Simulation summary

Calculations on C₇H₁₄ClNO₂ in P2₁/m with r2SCAN+rVV10 shifted to the HSE06 gap yield a refractive index n (λ → ∞) of 1.62, a high-frequency relative permittivity of 2.62, an index of refraction n for 589 nm light of 1.63, a zero-frequency electronic birefringence Δn(0) of 0.050, a refractive-index anisotropy at 589 nm of 0.053 and an Abbe number Vd of 64.

With r2SCAN shifted to the HSE06 gap, we obtain for Gd4 S12 Si3 in R3c a refractive index n (λ → ∞) of 2.48, a high-frequency relative permittivity of 6.13, an index of refraction n for 589 nm light of 2.60, a zero-frequency electronic birefringence Δn(0) of 0.014, a refractive-index anisotropy at 589 nm of 0.014 and an Abbe number Vd of 15.

Calculations on β-bismuth tetratitanate with r2SCAN shifted to the HSE06 gap yield a refractive index n (λ → ∞) of 2.36, a high-frequency relative permittivity of 5.56, an index of refraction n for 589 nm light of 2.45, a zero-frequency electronic birefringence Δn(0) of 0.112, a refractive-index anisotropy at 589 nm of 0.132 and an Abbe number Vd of 20.

With r2SCAN+rVV10 shifted to the HSE06 gap, we obtain for Zn(BF₄)₂ (zinc fluoroborate) in C2/m a refractive index n (λ → ∞) of 1.38, a high-frequency relative permittivity of 1.90, an index of refraction n for 589 nm light of 1.38, a zero-frequency electronic birefringence Δn(0) of 0.033, a refractive-index anisotropy at 589 nm of 0.034 and an Abbe number Vd of 140.

With r2SCAN+U shifted to the HSE06 gap, we obtain for FeIn2TiO6 in P1 a refractive index n (λ → ∞) of 2.19, a high-frequency relative permittivity of 4.79, an index of refraction n for 589 nm light of 2.31, a zero-frequency electronic birefringence Δn(0) of 0.081, a refractive-index anisotropy at 589 nm of 0.109 and a direct absorption onset at α = 1 μm⁻¹ of 2.34 eV.

With r2SCAN+U shifted to the HSE06 gap, we obtain for F7 Mn2 in C2/m a refractive index n (λ → ∞) of 1.71, a high-frequency relative permittivity of 2.91, an index of refraction n for 589 nm light of 1.84, a zero-frequency electronic birefringence Δn(0) of 0.034, a refractive-index anisotropy at 589 nm of 0.162 and a direct absorption onset at α = 1 μm⁻¹ of 2.16 eV.

Calculations on Cs2NaUBr6 in Fm-3m with r2SCAN+U shifted to the HSE06 gap yield a refractive index n (λ → ∞) of 1.75, a high-frequency relative permittivity of 3.08, an index of refraction n for 589 nm light of 1.81, an Abbe number Vd of 15, a direct absorption onset at α = 1 μm⁻¹ of 2.98 eV and a calculated offset of the absorption onset above the band gap of 0.03 eV.

Calculations on Ag1 Te2 Y1 in P4̄2₁m with r2SCAN+rVV10 shifted to the HSE06 gap yield a refractive index n (λ → ∞) of 3.05, a high-frequency relative permittivity of 9.30, an index of refraction n for 589 nm light of 3.72, a zero-frequency electronic birefringence Δn(0) of 0.096, a refractive-index anisotropy at 589 nm of 0.081 and a direct absorption onset at α = 1 μm⁻¹ of 1.96 eV.

With r2SCAN shifted to the HSE06 gap, we obtain for Am1 Li1 O6 Ti2 in Pmc2₁ a refractive index n (λ → ∞) of 2.17, a high-frequency relative permittivity of 4.71, an index of refraction n for 589 nm light of 2.23, a zero-frequency electronic birefringence Δn(0) of 0.080, a refractive-index anisotropy at 589 nm of 0.089 and an Abbe number Vd of 23.

Calculations on CsHSO₄ (cesium bisulfate) in P2₁/c with r2SCAN shifted to the HSE06 gap yield a refractive index n (λ → ∞) of 1.54, a high-frequency relative permittivity of 2.37, an index of refraction n for 589 nm light of 1.55, a zero-frequency electronic birefringence Δn(0) of 0.043, a refractive-index anisotropy at 589 nm of 0.044 and an Abbe number Vd of 81.

With r2SCAN+rVV10 shifted to the HSE06 gap, we obtain for C16H16N6O12 in P-1 a refractive index n (λ → ∞) of 1.75, a high-frequency relative permittivity of 3.06, an index of refraction n for 589 nm light of 1.80, a zero-frequency electronic birefringence Δn(0) of 0.377, a refractive-index anisotropy at 589 nm of 0.423 and an Abbe number Vd of 20.

With r2SCAN shifted to the HSE06 gap+SOC, we obtain for Bi1 Cs1 I6 Li2 in R3̄ a refractive index n (λ → ∞) of 2.12, a high-frequency relative permittivity of 4.49, an index of refraction n for 589 nm light of 2.38, a zero-frequency electronic birefringence Δn(0) of 0.080, a refractive-index anisotropy at 589 nm of 0.155 and a direct absorption onset at α = 1 μm⁻¹ of 2.62 eV.

With r2SCAN+rVV10 shifted to the HSE06 gap, we obtain for As2 Au3 F18 in P2₁/c a refractive index n (λ → ∞) of 1.69, a high-frequency relative permittivity of 2.84, an index of refraction n for 589 nm light of 1.75, a zero-frequency electronic birefringence Δn(0) of 0.205, a refractive-index anisotropy at 589 nm of 0.262 and a direct absorption onset at α = 1 μm⁻¹ of 2.72 eV.

Calculations on F7 Tl3 U1 in Cm with r2SCAN+U shifted to the HSE06 gap yield a refractive index n (λ → ∞) of 1.73, a high-frequency relative permittivity of 2.98, an index of refraction n for 589 nm light of 1.76, a zero-frequency electronic birefringence Δn(0) of 0.045, a refractive-index anisotropy at 589 nm of 0.051 and an Abbe number Vd of 35.

Calculations on Na2MnP2O7 in P1 with r2SCAN+U shifted to the HSE06 gap yield a refractive index n (λ → ∞) of 1.58, a high-frequency relative permittivity of 2.48, an index of refraction n for 589 nm light of 1.59, a zero-frequency electronic birefringence Δn(0) of 0.011, a refractive-index anisotropy at 589 nm of 0.012 and an Abbe number Vd of 68.

Calculations on Cd2 Co3 O8 in P1̄ with r2SCAN+U shifted to the HSE06 gap yield a refractive index n (λ → ∞) of 2.66, a high-frequency relative permittivity of 7.09, an index of refraction n for 589 nm light of 3.02, a zero-frequency electronic birefringence Δn(0) of 0.292, a refractive-index anisotropy at 589 nm of 0.443 and a direct absorption onset at α = 1 μm⁻¹ of 2.44 eV.

With r2SCAN+rVV10 shifted to the HSE06 gap, we obtain for Mn1 Se4 Sr1 Y1 in P2₁/m a refractive index n (λ → ∞) of 3.65, a high-frequency relative permittivity of 13.3, a zero-frequency electronic birefringence Δn(0) of 2.438, a refractive-index anisotropy at 589 nm of 2.028, a direct absorption onset at α = 1 μm⁻¹ of 0.96 eV and a calculated offset of the absorption onset above the band gap of 0.01 eV.

Calculations on NaBiCd2F8 in I4/mmm with r2SCAN shifted to the HSE06 gap+SOC yield a refractive index n (λ → ∞) of 1.65, a high-frequency relative permittivity of 2.73, an index of refraction n for 589 nm light of 1.68, a zero-frequency electronic birefringence Δn(0) of 0.013, a refractive-index anisotropy at 589 nm of 0.015 and an Abbe number Vd of 41.

With r2SCAN shifted to the HSE06 gap, we obtain for Mn2 S8 Zr3 in C2/m a refractive index n (λ → ∞) of 2.90, a high-frequency relative permittivity of 8.40, an index of refraction n for 589 nm light of 3.58, a zero-frequency electronic birefringence Δn(0) of 0.098, a refractive-index anisotropy at 589 nm of 0.246 and a direct absorption onset at α = 1 μm⁻¹ of 1.80 eV.

Calculations on YbRe3O12 in P63/m with r2SCAN shifted to the HSE06 gap yield a refractive index n (λ → ∞) of 1.78, a high-frequency relative permittivity of 3.18, an index of refraction n for 589 nm light of 1.81, a zero-frequency electronic birefringence Δn(0) of 0.023, a refractive-index anisotropy at 589 nm of 0.023 and an Abbe number Vd of 52.

With r2SCAN+rVV10 shifted to the HSE06 gap, we obtain for BS₂ (boron disulfide) in P2₁/c a refractive index n (λ → ∞) of 2.17, a high-frequency relative permittivity of 4.73, an index of refraction n for 589 nm light of 2.28, a zero-frequency electronic birefringence Δn(0) of 0.657, a refractive-index anisotropy at 589 nm of 0.763 and an Abbe number Vd of 14.

With r2SCAN+rVV10 shifted to the HSE06 gap, we obtain for K₂C₆O₄Br₂·2H₂O in P2₁/c a refractive index n (λ → ∞) of 1.88, a high-frequency relative permittivity of 3.53, an index of refraction n for 589 nm light of 2.04, a zero-frequency electronic birefringence Δn(0) of 0.478, a refractive-index anisotropy at 589 nm of 0.599 and a direct absorption onset at α = 1 μm⁻¹ of 2.30 eV.

With r2SCAN+rVV10 shifted to the HSE06 gap, we obtain for Cl8 O9 Re4 in P1̄ a refractive index n (λ → ∞) of 2.28, a high-frequency relative permittivity of 5.19, a zero-frequency electronic birefringence Δn(0) of 0.605, a refractive-index anisotropy at 589 nm of 1.150, a direct absorption onset at α = 1 μm⁻¹ of 1.65 eV and a calculated offset of the absorption onset above the band gap of 0.02 eV.

Calculations on Cl9 Cs3 Sc2 in R3̄c with r2SCAN+rVV10 shifted to the HSE06 gap yield a refractive index n (λ → ∞) of 1.75, a high-frequency relative permittivity of 3.06, an index of refraction n for 589 nm light of 1.78, a zero-frequency electronic birefringence Δn(0) of 0.018, a refractive-index anisotropy at 589 nm of 0.020 and an Abbe number Vd of 36.

Calculations on Mn1 Te5 Zn4 in I4̄ with r2SCAN+rVV10 shifted to the HSE06 gap yield a refractive index n (λ → ∞) of 2.69, a high-frequency relative permittivity of 7.26, an index of refraction n for 589 nm light of 2.97, a zero-frequency electronic birefringence Δn(0) of 0.001, a refractive-index anisotropy at 589 nm of 0.002 and a direct absorption onset at α = 1 μm⁻¹ of 2.57 eV.

Calculations on I6 In1 K2 Rb3 in C2/m with r2SCAN+rVV10 shifted to the HSE06 gap yield a refractive index n (λ → ∞) of 1.83, a high-frequency relative permittivity of 3.36, an index of refraction n for 589 nm light of 1.90, a zero-frequency electronic birefringence Δn(0) of 0.007, a refractive-index anisotropy at 589 nm of 0.008 and an Abbe number Vd of 17.

Calculations on Pu1 Rb4 Sc3 Te8 in R3̄m with r2SCAN+rVV10 shifted to the HSE06 gap yield a refractive index n (λ → ∞) of 2.57, a high-frequency relative permittivity of 6.60, an index of refraction n for 589 nm light of 3.03, a zero-frequency electronic birefringence Δn(0) of 0.256, a refractive-index anisotropy at 589 nm of 0.633 and a direct absorption onset at α = 1 μm⁻¹ of 1.99 eV.

Calculations on La1 Li3 Se6 Sm2 in C2/m with r2SCAN shifted to the HSE06 gap yield a refractive index n (λ → ∞) of 2.48, a high-frequency relative permittivity of 6.14, an index of refraction n for 589 nm light of 2.67, a zero-frequency electronic birefringence Δn(0) of 0.104, a refractive-index anisotropy at 589 nm of 0.133 and a direct absorption onset at α = 1 μm⁻¹ of 3.20 eV.

With r2SCAN shifted to the HSE06 gap, we obtain for AgAlS2 in Pna21 a refractive index n (λ → ∞) of 2.26, a high-frequency relative permittivity of 5.11, an index of refraction n for 589 nm light of 2.35, a zero-frequency electronic birefringence Δn(0) of 0.040, a refractive-index anisotropy at 589 nm of 0.047 and an Abbe number Vd of 19. Experimentally, AgAlS2 (chalcopyrite, I-42d) has a refractive index of 2.3.

Calculations on RbLiSi2O5 in P21 with r2SCAN shifted to the HSE06 gap yield a refractive index n (λ → ∞) of 1.55, a high-frequency relative permittivity of 2.42, an index of refraction n for 589 nm light of 1.57, a zero-frequency electronic birefringence Δn(0) of 0.013, a refractive-index anisotropy at 589 nm of 0.013 and an Abbe number Vd of 78.

Calculations on I2 Se1 Sn2 in R3̄m with r2SCAN+rVV10 shifted to the HSE06 gap yield a refractive index n (λ → ∞) of 3.35, a high-frequency relative permittivity of 11.2, an index of refraction n for 589 nm light of 4.43, a zero-frequency electronic birefringence Δn(0) of 0.159, a refractive-index anisotropy at 589 nm of 0.583 and a direct absorption onset at α = 1 μm⁻¹ of 1.65 eV.

Calculations on NaAgFeBr5 in C2/c with r2SCAN+U+rVV10 shifted to the HSE06 gap yield a refractive index n (λ → ∞) of 2.10, a high-frequency relative permittivity of 4.39, an index of refraction n for 589 nm light of 2.06, a zero-frequency electronic birefringence Δn(0) of 0.124, a refractive-index anisotropy at 589 nm of 0.086 and a direct absorption onset at α = 1 μm⁻¹ of 1.61 eV.